* tetragonal ZnBeSe2 (I-42d): r²SCAN total magnetic moment per formula unit 0.00 μB
* Ruddlesden-Popper Sr2TiO4: r2SCAN+rVV10 total magnetic moment per formula unit 0.00 μB
* tetragonal Yb2MgSi2 (P4/mbm): r²SCAN total magnetic moment per formula unit 0.00 μB
* orthorhombic TlFeO3 (Pnma): r2SCAN+U total magnetic moment per formula unit 0.00 μB
* rhombohedral Li2MgMnPd4 (R-3m): SCAN (remark: another spin order may be lower) total magnetic moment per formula unit 4.58 μB
* tetragonal LiGa2SbSe2 (I-4m2): r2SCAN+rVV10 total magnetic moment per formula unit 0.00 μB
* FeNi2Ga (P4/mmm): HSEsol total magnetic moment per formula unit 3.97 μB
* monoclinic SrCuCrF7 (C2/c): r²SCAN (remark: the magnetic order is undecided) total magnetic moment per formula unit 0.00 μB
* trigonal BiCrCl6 (P-31c): r2SCAN+rVV10 total magnetic moment per formula unit 0.00 μB
* monoclinic YMn8Fe4 (Cm): r²SCAN total magnetic moment per formula unit 1.41 μB
* monoclinic Pb2FeMoO6 (C2/m): PBE+U (remark: other calculations of this phase find no net moment) total magnetic moment per formula unit 4.0 μB
* trigonal Na2OsC2 (P-3m1): PBE total magnetic moment per formula unit 0.00 μB
* TlCu2TaS4 (Ama2): r²SCAN total magnetic moment per formula unit 0.00 μB
* Pt2CuGa (Cmmm): r²SCAN total magnetic moment per formula unit 0.00 μB
* orthorhombic HfO2 (Pnma): r2SCAN0 total magnetic moment per formula unit 0.00 μB
* cubic Ba2CoSbO6 (Fm-3m): SCAN (remark: not the ground state) total magnetic moment per formula unit 4.0 μB
* CsRh4GeSiAs (Pmmm): PBEsol total magnetic moment per formula unit 0.00 μB
* tetragonal La2MnPt3Ga4 (P-4m2): r²SCAN total magnetic moment per formula unit 0.00 μB
* rhombohedral Bi2CuFeO6 (R3): r2SCAN+U total magnetic moment per formula unit 3.0 μB
* tetragonal CsIr4Al3Ge (P4/nmm): r²SCAN total magnetic moment per formula unit 0.00 μB
* monoclinic Li2MnSi2O6 (C2/c): PBE+U (remark: another spin order may be lower) total magnetic moment per formula unit 5.00 μB
* PbCl2-type BaBrCl (Pnma): r2SCAN+rVV10 total magnetic moment per formula unit 0.00 μB
* tetragonal MnFe2Pd9 (P4/mmm): AM05 total magnetic moment per formula unit 13.54 μB
* cubic Sc3Au3Sb4 (I-43d): r²SCAN total magnetic moment per formula unit 0.00 μB